## CH<sub>4</sub>CsN<sub>3</sub> (cesium guanidinate) (Pnma, #62)
r²SCAN and r²SCAN+rVV10 results
optical dielectric constant: 3.02
RI: 1.74
birefringence magnitude: 0.106
normal-incidence reflectivity from ε<sub>∞</sub>: 0.073
high-frequency polarizability α<sub>∞</sub>: 9.39 Å³ per formula unit
largest ω<sub>LO</sub> among the polar modes: 3444 1/cm

## LaB<sub>2</sub>O<sub>4</sub>Cl (P-1, #2)
r²SCAN results
optical dielectric constant: 3.26
ε<sub>0</sub> − ε<sub>∞</sub>: 6.82
RI: 1.81
birefringence magnitude: 0.054
normal-incidence reflectivity from ε<sub>∞</sub>: 0.082
high-frequency polarizability α<sub>∞</sub>: 11.1 Å³ per formula unit

## GaAgSr2F8 (C2/m)
HSE06 results
optical dielectric constant: 2.18
RI: 1.48
birefringence magnitude: 0.036
normal-incidence reflectivity from ε<sub>∞</sub>: 0.037
high-frequency polarizability α<sub>∞</sub>: 12.5 Å³ per formula unit

## MnSiON (Pca2<sub>1</sub>, #29)
r²SCAN+U and HSE06 results
optical dielectric constant: 5.70
ε<sub>0</sub> − ε<sub>∞</sub>: 5.24
RI: 2.39
birefringence magnitude: 0.141
normal-incidence reflectivity from ε<sub>∞</sub>: 0.168
high-frequency polarizability α<sub>∞</sub>: 7.87 Å³ per formula unit

## GeSbTe (Pnna, #52)
r²SCAN and r²SCAN+rVV10 results
optical dielectric constant: 12.8
ε<sub>0</sub> − ε<sub>∞</sub>: 2.60
RI: 3.58
birefringence magnitude: 0.221
normal-incidence reflectivity from ε<sub>∞</sub>: 0.318
high-frequency polarizability α<sub>∞</sub>: 18.5 Å³ per formula unit

## MgB<sub>9</sub>N (R-3m, #166)
HSE06 results
optical dielectric constant: 6.63
RI: 2.58
birefringence magnitude: 0.085
normal-incidence reflectivity from ε<sub>∞</sub>: 0.194
high-frequency polarizability α<sub>∞</sub>: 13.5 Å³ per formula unit

## Mn<sub>2</sub>FeCr<sub>3</sub>O<sub>8</sub> (manganese iron chromium oxide) (R-3m, #166)
r²SCAN+U and HSE06 results
optical dielectric constant: 4.66
ε<sub>0</sub> − ε<sub>∞</sub>: 6.18
RI: 2.16
birefringence magnitude: 0.022
normal-incidence reflectivity from ε<sub>∞</sub>: 0.135
high-frequency polarizability α<sub>∞</sub>: 19.9 Å³ per formula unit

## Sb<sub>2</sub>OS<sub>2</sub> (antimony oxysulfide) (C2/m, #12)
r²SCAN and r²SCAN+rVV10 results
remark: has imaginary modes
optical dielectric constant: 8.33
RI: 2.89
birefringence magnitude: 0.596
normal-incidence reflectivity from ε<sub>∞</sub>: 0.236
high-frequency polarizability α<sub>∞</sub>: 18.6 Å³ per formula unit
largest ω<sub>LO</sub> among the polar modes: 625 1/cm
measured: refractive index = 2.74 (kermesite, at 589 nm, middle principal value)

## GdFe3(BO3)4 (R32)
HSE06 results
optical dielectric constant: 3.87
RI: 1.97
birefringence magnitude: 0.081
normal-incidence reflectivity from ε<sub>∞</sub>: 0.106
high-frequency polarizability α<sub>∞</sub>: 23.5 Å³ per formula unit

## Ba<sub>4</sub>PtO<sub>6</sub> (barium platinum oxide) (R-3c, #167)
HSE06 results
optical dielectric constant: 4.26
RI: 2.06
birefringence magnitude: 0.049
normal-incidence reflectivity from ε<sub>∞</sub>: 0.121
high-frequency polarizability α<sub>∞</sub>: 23.9 Å³ per formula unit

## Na2TiOS2 (P21/c)
HSE06 results
optical dielectric constant: 3.75
RI: 1.94
birefringence magnitude: 0.136
normal-incidence reflectivity from ε<sub>∞</sub>: 0.102
high-frequency polarizability α<sub>∞</sub>: 14.0 Å³ per formula unit

## Mn<sub>3</sub>(BO<sub>3</sub>)<sub>2</sub> (manganese orthoborate) (Pnnm, #58)
HSE06, on the structure from r²SCAN+U results
optical dielectric constant: 3.30

## 1T-tin diselenide
r²SCAN and r²SCAN+rVV10 results
optical dielectric constant: 9.21
ε<sub>0</sub> − ε<sub>∞</sub>: 7.38
RI: 3.03
birefringence magnitude: 0.414
normal-incidence reflectivity from ε<sub>∞</sub>: 0.254
high-frequency polarizability α<sub>∞</sub>: 13.8 Å³ per formula unit
measured: electronic permittivity = 10.7 (in the basal plane, infrared reflectivity), refractive index = 2.88 (at 589 nm, least principal value), size of the birefringence = 0.38 (CdI2 type, single crystal, at 1000 nm)

## Ca3Mo2O9 (C2/c)
HSE06 results
optical dielectric constant: 4.18
minimum optical phonon frequency at q = 0: -64 1/cm
maximum zone-center phonon frequency with LO-TO splitting: 918 1/cm

## Ag2MgSnS4 (P-42m)
HSE06 results
optical dielectric constant: 5.36
RI: 2.32
birefringence magnitude: 0.108
normal-incidence reflectivity from ε<sub>∞</sub>: 0.158
high-frequency polarizability α<sub>∞</sub>: 27.0 Å³ per formula unit

## AuLaSrSe<sub>2</sub>S (Cmcm, #63)
HSE06 results
optical dielectric constant: 6.83
RI: 2.61
birefringence magnitude: 0.113
normal-incidence reflectivity from ε<sub>∞</sub>: 0.199
high-frequency polarizability α<sub>∞</sub>: 24.3 Å³ per formula unit

## Ga<sub>2</sub>SrSe<sub>2</sub>S<sub>2</sub> (Cccm, #66)
r²SCAN and r²SCAN+rVV10 results
optical dielectric constant: 5.32
ε<sub>0</sub> − ε<sub>∞</sub>: 3.92
RI: 2.31
birefringence magnitude: 0.339
normal-incidence reflectivity from ε<sub>∞</sub>: 0.156
high-frequency polarizability α<sub>∞</sub>: 24.7 Å³ per formula unit

## InP3O9 (Cc)
HSE06 results
optical dielectric constant: 2.49
RI: 1.58
birefringence magnitude: 0.020
normal-incidence reflectivity from ε<sub>∞</sub>: 0.050
high-frequency polarizability α<sub>∞</sub>: 13.7 Å³ per formula unit

## La<sub>2</sub>MgTe<sub>4</sub> (lanthanum magnesium telluride) (I-42d, #122)
HSE06 results
optical dielectric constant: 9.82
RI: 3.13
birefringence magnitude: 0.008
normal-incidence reflectivity from ε<sub>∞</sub>: 0.266
high-frequency polarizability α<sub>∞</sub>: 39.2 Å³ per formula unit

## SmTaO<sub>4</sub> (samarium tantalate) (P2/c, #13)
HSE06 results
optical dielectric constant: 4.10
RI: 2.03
birefringence magnitude: 0.100
normal-incidence reflectivity from ε<sub>∞</sub>: 0.115
high-frequency polarizability α<sub>∞</sub>: 9.35 Å³ per formula unit

## LiNdTi<sub>2</sub>O<sub>6</sub> (lithium neodymium titanium oxide) (Pmc2<sub>1</sub>, #26)
HSE06 results
optical dielectric constant: 4.74
RI: 2.18
birefringence magnitude: 0.088
normal-incidence reflectivity from ε<sub>∞</sub>: 0.137
high-frequency polarizability α<sub>∞</sub>: 14.9 Å³ per formula unit

## Li4NH (I41/a)
HSE06 results
optical dielectric constant: 4.38
RI: 2.09
birefringence magnitude: 0.122
normal-incidence reflectivity from ε<sub>∞</sub>: 0.125
high-frequency polarizability α<sub>∞</sub>: 7.26 Å³ per formula unit

## NaCuI<sub>3</sub>O<sub>9</sub> (P-1, #2)
HSE06 results
optical dielectric constant: 3.58
RI: 1.89
birefringence magnitude: 0.107
normal-incidence reflectivity from ε<sub>∞</sub>: 0.095
high-frequency polarizability α<sub>∞</sub>: 23.0 Å³ per formula unit

## Na<sub>2</sub>O<sub>2</sub> (sodium peroxide) (P-62m, #189)
r²SCAN results
optical dielectric constant: 2.36
ε<sub>0</sub> − ε<sub>∞</sub>: 2.93
RI: 1.54
birefringence magnitude: 0.162
normal-incidence reflectivity from ε<sub>∞</sub>: 0.045
high-frequency polarizability α<sub>∞</sub>: 3.61 Å³ per formula unit